Mg3ZnO4 (space group P-43m), at 8 GPa / HSE06+BSE / n(589 nm) with excitonic effects 1.863